Computed values

formula  symmetry  theory  direct-transition absorption onset at α = 1 × 10⁴ cm⁻¹ [eV]  calculated absorption threshold measured from the band-gap energy [eV]  direct-transition absorption onset at α = 10 × 10⁴ cm⁻¹ [eV]  absorption coefficient at 589 nm from direct transitions [per μm]  photovoltaic efficiency limit of a 0.5 μm film from direct optical transitions [%]
B2TeO6  P21/c  r2SCAN shifted to the HSE06 gap  5.40  0.17  5.97  0.00  0.0